FrRb2NaRu2O8 (P-3m1) by r2SCAN meta-GGA → volume of the unit cell 264.7 Å³, number of formula units Z 1, volume per atom 18.91 Å³
Ni4Si (I4/m) by DFT (PBEsol) → volume of the unit cell 103.8 Å³, number of atoms in the cell 10
orthorhombic Cu2SnTeS2 (Imm2) by r2SCAN meta-GGA → volume of the unit cell 271.0 Å³, number of formula units Z 2, volume per atom 22.58 Å³
orthorhombic Nb2MoSiTe6 (Pnma) by r2SCAN+rVV10 → unit cell volume (Z = 4) 1036 Å³
rocksalt titanium monocarbide by r2SCAN+D4 → cell volume (Z = 4) 80.48 Å³, volume per atom 10.06 Å³
hexagonal CsK2P (P63mc) by r2SCAN+rVV10 → unit cell volume 301.0 Å³, number of formula units Z 2, volume per atom 37.63 Å³
rhombohedral Ga5P3Sb2 (R3m) by r2SCAN meta-GGA → unit cell volume (hexagonal axes) 706.0 Å³, number of formula units Z 3
cubic Mn2CoAl (F-43m) by PET-OMat-S+D3(BJ) (machine-learned potential) → volume of the unit cell (Z = 4) 180.8 Å³
orthorhombic Mg2CdZn2O5 (Imm2) by r2SCAN meta-GGA → cell volume V 252.3 Å³, number of atoms in the cell 20, volume per atom 12.61 Å³
hexagonal Zr9W4Fe (P63/mmc) by r2SCAN meta-GGA → cell volume 569.0 Å³, number of formula units Z 2
hexagonal TaCo2P3 (P-6m2) by r2SCAN meta-GGA → volume of the conventional unit cell 78.30 Å³, number of atoms in the cell 6
SrCr3Ga5 (P4/nmm) by r2SCAN meta-GGA → unit cell volume 1273 Å³, number of atoms in the cell 72
SrPtAl3 (I4mm) by sX-LDA → conventional cell volume (Z = 2) 200.3 Å³
cubic IrAsTe (P213) by SOGGA11 → unit cell volume 234.9 Å³, number of formula units Z 4, volume per atom 19.58 Å³
Ho2CoPa4O14 (C2/m) by r2SCAN+U → unit cell volume 527.1 Å³, number of formula units Z 2
trigonal Nb2TiWC4 (P3m1) by DFT (PBEsol) → unit cell volume 98.69 Å³, number of atoms in the cell 8